DFT results

r²SCAN gives PdAuBi2 (space group P-3m1) a formation energy of -0.18 eV atom⁻¹.
r²SCAN gives KAc2IrO6(O2) (space group P2/m) a formation energy of -2.03 eV atom⁻¹.
r²SCAN gives GdRh2B2C (space group I4/mmm) a formation energy of -0.66 eV atom⁻¹.
r²SCAN gives RbHgO (space group I4/mmm) a formation energy of -0.91 eV atom⁻¹.
r²SCAN gives intermetallic LaZr (space group No. 57) a formation energy of 0.11 eV atom⁻¹.
MS1 predicts that the silver lead sulfide Ag2PbS3 (space group No. 36) has a formation energy of -0.04 eV atom⁻¹.
HSE06 predicts that chalcopyrite silver gallium telluride has a formation energy of -0.40 eV atom⁻¹. As measured, AgGaTe2 (I-42d) has a formation enthalpy of -140.2 kJ/mol.
r²SCAN gives terbium trihydride (space group No. 12) a formation energy of -0.67 eV atom⁻¹.
r2SCAN+U predicts that GeV2O6 (space group No. 136) has a formation energy of -2.28 eV atom⁻¹.
SevenNet-0 (machine-learned potential) predicts that ordered BaCl1.5Br0.5 (space group No. 164) has a formation energy of -2.50 eV atom⁻¹.
r2SCAN+U gives GeV3O9 (space group No. 130) a formation energy of -2.21 eV atom⁻¹.
PBEsol gives the zirconium tin oxide Zr6Sn2O (space group No. 164) a formation energy of -0.99 eV atom⁻¹.